Calculated properties

AlAu₂Zr₃(111) slab [Fd-3m, No. 227], terminated by half a layer of Al over Au | r2SCAN | E_vac − EF 4.17 eV